Simulation summary

GeF₃ [R-3] / r2SCAN meta-GGA / slope of E_g versus pressure 76.1 meV/GPa / calculated band gap volume deformation potential -1.41 eV / calculated volume deformation potential of the minimum direct band gap -0.23 eV / bulk modulus 18.5 GPa
dipotassium trisulfide (K₂S₃) [Cmc2₁] / r2SCAN+rVV10 / slope of E_g versus pressure 9.9 meV/GPa / calculated band gap volume deformation potential -0.21 eV / calculated volume deformation potential of the minimum direct band gap -0.09 eV / bulk modulus 21.2 GPa
SrZnCo(PO₄)₂ [P-1] / r2SCAN+U / slope of E_g versus pressure -8.7 meV/GPa / calculated band gap volume deformation potential 0.75 eV / calculated volume deformation potential of the minimum direct band gap 0.70 eV / relative change in magnetic moment per unit volumetric strain, (dM/M)/(dV/V) 0.01 / bulk modulus 86.1 GPa
MgZnSe2 [P3m1] / r2SCAN+rVV10 / slope of E_g versus pressure 66.4 meV/GPa / calculated band gap volume deformation potential -3.84 eV / calculated volume deformation potential of the minimum direct band gap -3.84 eV / bulk modulus 57.8 GPa
CaSc₂HfS₆ [R3] / r2SCAN meta-GGA / slope of E_g versus pressure -14.4 meV/GPa / calculated band gap volume deformation potential 1.14 eV / calculated volume deformation potential of the minimum direct band gap 1.14 eV / bulk modulus 79.2 GPa
TlC₄O₂F₂ [P-1] / r2SCAN meta-GGA / slope of E_g versus pressure -230 meV/GPa / calculated band gap volume deformation potential 3.34 eV / calculated volume deformation potential of the minimum direct band gap 3.29 eV / bulk modulus 14.5 GPa
C₆H₁₆O₄SSn [P-1] / r2SCAN+rVV10 / slope of E_g versus pressure 121 meV/GPa / calculated band gap volume deformation potential -1.39 eV / calculated volume deformation potential of the minimum direct band gap -1.10 eV / bulk modulus 11.5 GPa
Y₃Mg₂CrS₈ [R-3m] / r2SCAN meta-GGA / slope of E_g versus pressure 11.0 meV/GPa / calculated band gap volume deformation potential -0.76 eV / calculated volume deformation potential of the minimum direct band gap -0.88 eV / relative change in magnetic moment per unit volumetric strain, (dM/M)/(dV/V) 0.33 / bulk modulus 68.5 GPa
barium cobalt orthosilicate (BaCoSiO₄) [P6₃] / r2SCAN+U / slope of E_g versus pressure 37.5 meV/GPa / calculated band gap volume deformation potential -2.86 eV / calculated volume deformation potential of the minimum direct band gap -2.91 eV / relative change in magnetic moment per unit volumetric strain, (dM/M)/(dV/V) 0.03 / bulk modulus 76.1 GPa
Pr₄B₄O₁₁F₂ [C2/c] / r2SCAN meta-GGA (remark: 4f levels left out) / slope of E_g versus pressure 27.7 meV/GPa / calculated band gap volume deformation potential -4.09 eV / calculated volume deformation potential of the minimum direct band gap -3.99 eV / bulk modulus 148 GPa
Fr₂NbOCl₅ [I4mm] / r2SCAN+rVV10 / slope of E_g versus pressure -65.3 meV/GPa / calculated band gap volume deformation potential 0.98 eV / calculated volume deformation potential of the minimum direct band gap 0.94 eV / bulk modulus 15.0 GPa
iodine(III) chloride (ICl₃) [P-1] / r2SCAN+rVV10 / slope of E_g versus pressure -114 meV/GPa / calculated band gap volume deformation potential 1.35 eV / calculated volume deformation potential of the minimum direct band gap 1.41 eV / bulk modulus 11.8 GPa
NaP₅ [Pnma] / r2SCAN meta-GGA / slope of E_g versus pressure -47.6 meV/GPa / calculated band gap volume deformation potential 1.80 eV / calculated volume deformation potential of the minimum direct band gap 1.93 eV / bulk modulus 37.9 GPa
CaY₂S₄ [Cmcm] / r2SCAN meta-GGA / slope of E_g versus pressure -44.3 meV/GPa / calculated band gap volume deformation potential 3.04 eV / calculated volume deformation potential of the minimum direct band gap 2.64 eV / bulk modulus 68.6 GPa
Tb₃SbO₇ [Cmcm] / r2SCAN meta-GGA (remark: 4f levels left out) / slope of E_g versus pressure 30.5 meV/GPa / calculated band gap volume deformation potential -5.28 eV / calculated volume deformation potential of the minimum direct band gap -5.69 eV / bulk modulus 173 GPa
beryllium telluride (BeTe) [P4₂/mnm] / r2SCAN meta-GGA / slope of E_g versus pressure -61.1 meV/GPa / calculated band gap volume deformation potential 3.30 eV / calculated volume deformation potential of the minimum direct band gap 2.35 eV / bulk modulus 54.0 GPa; vs experiment: BeTe (F-43m): bulk modulus 66.8 GPa
CuMg14AlO16 [P4/mmm] / r2SCAN meta-GGA / slope of E_g versus pressure 25.7 meV/GPa / calculated band gap volume deformation potential -4.28 eV / bulk modulus 167 GPa
MgZn₂WN₄ [I-42m] / r2SCAN meta-GGA / slope of E_g versus pressure 6.4 meV/GPa / calculated band gap volume deformation potential -0.96 eV / calculated volume deformation potential of the minimum direct band gap -0.96 eV / bulk modulus 151 GPa
CaMnSi [P4/nmm] / r2SCAN meta-GGA / slope of E_g versus pressure -33.0 meV/GPa / calculated band gap volume deformation potential 1.92 eV / calculated volume deformation potential of the minimum direct band gap 1.86 eV / relative change in magnetic moment per unit volumetric strain, (dM/M)/(dV/V) 0.39 / bulk modulus 58.1 GPa
C₁₁H₇Cl₂NS [P2₁] / r2SCAN+rVV10 / slope of E_g versus pressure -137 meV/GPa / calculated band gap volume deformation potential 1.61 eV / calculated volume deformation potential of the minimum direct band gap 1.13 eV / bulk modulus 11.7 GPa
C₅H₉ErN₂O₈ [C222₁] / r2SCAN+rVV10 (remark: 4f levels left out) / slope of E_g versus pressure -22.1 meV/GPa / calculated band gap volume deformation potential 1.00 eV / calculated volume deformation potential of the minimum direct band gap 0.47 eV / bulk modulus 44.9 GPa
AgBiCu₂F₈ [I422] / r2SCAN meta-GGA / slope of E_g versus pressure -40.6 meV/GPa / calculated band gap volume deformation potential 3.13 eV / calculated volume deformation potential of the minimum direct band gap 2.46 eV / relative change in magnetic moment per unit volumetric strain, (dM/M)/(dV/V) 0.12 / bulk modulus 77.1 GPa
Rb₂HgF₅ [C2/c] / r2SCAN meta-GGA / slope of E_g versus pressure -20.8 meV/GPa / calculated band gap volume deformation potential 0.62 eV / calculated volume deformation potential of the minimum direct band gap 0.61 eV / relative change in magnetic moment per unit volumetric strain, (dM/M)/(dV/V) 0.06 / bulk modulus 29.6 GPa
strontium hexaaluminate (SrAl₁₂O₁₉) / r2SCAN meta-GGA / slope of E_g versus pressure 30.1 meV/GPa / calculated band gap volume deformation potential -6.46 eV / calculated volume deformation potential of the minimum direct band gap -6.46 eV / bulk modulus 215 GPa
neltnerite (CaMn₆SiO₁₂) / r2SCAN+U / slope of E_g versus pressure 3.9 meV/GPa / calculated band gap volume deformation potential -0.70 eV / relative change in magnetic moment per unit volumetric strain, (dM/M)/(dV/V) 0.22 / bulk modulus 181 GPa
Pb₃Cu₃(PO₄)₄ [C2/c] / r2SCAN meta-GGA / slope of E_g versus pressure 10.3 meV/GPa / calculated band gap volume deformation potential -0.69 eV / calculated volume deformation potential of the minimum direct band gap -0.85 eV / relative change in magnetic moment per unit volumetric strain, (dM/M)/(dV/V) 0.07 / bulk modulus 66.6 GPa
Cs₂MnP₂O₇ [Pnma] / r2SCAN+U / slope of E_g versus pressure 36.5 meV/GPa / calculated band gap volume deformation potential -1.15 eV / calculated volume deformation potential of the minimum direct band gap -1.16 eV / relative change in magnetic moment per unit volumetric strain, (dM/M)/(dV/V) 0.01 / bulk modulus 31.4 GPa
C₅H₅Ag₂Cl₂NS [P2₁/c] / r2SCAN+rVV10 / slope of E_g versus pressure -58.9 meV/GPa / calculated band gap volume deformation potential 1.35 eV / calculated volume deformation potential of the minimum direct band gap 1.49 eV / bulk modulus 22.9 GPa
ZnNi2IrO6 [R3] / r2SCAN+U / slope of E_g versus pressure -12.5 meV/GPa / calculated band gap volume deformation potential 2.12 eV / calculated volume deformation potential of the minimum direct band gap 2.55 eV / relative change in magnetic moment per unit volumetric strain, (dM/M)/(dV/V) 0.67 / bulk modulus 169 GPa
C4H7O2N [P21] / r2SCAN+rVV10 / slope of E_g versus pressure -68.6 meV/GPa / calculated band gap volume deformation potential 0.70 eV / calculated volume deformation potential of the minimum direct band gap 0.70 eV / bulk modulus 10.1 GPa
Ag3PO4 [P-43n] / r2SCAN meta-GGA / slope of E_g versus pressure 4.8 meV/GPa / calculated band gap volume deformation potential -0.45 eV / calculated volume deformation potential of the minimum direct band gap -0.45 eV / bulk modulus 93.1 GPa
MgHgZn2Se4 [I-42m] / r2SCAN+rVV10 / slope of E_g versus pressure 56.1 meV/GPa / calculated band gap volume deformation potential -3.32 eV / calculated volume deformation potential of the minimum direct band gap -3.32 eV / bulk modulus 59.1 GPa